* Gd2LuO4I (space group Imm2): BEEF-vdW magnetic moment 0.00 μB/formula unit
* lithium silver chloride (LiAgCl<sub>2</sub>) (space group P6<sub>3</sub>mc): r2SCAN magnetic moment 0.00 μB per formula unit
* hafnium indium nitride (Hf<sub>6</sub>In<sub>2</sub>N) (space group P-3m1): r2SCAN (remark: the magnetic order is undecided) net magnetic moment 1.3 μB/formula unit
* silver manganese iodide (AgMn<sub>3</sub>I<sub>8</sub>) (space group C2/m): r²SCAN+U+rVV10 total magnetic moment 14.01 μB per formula unit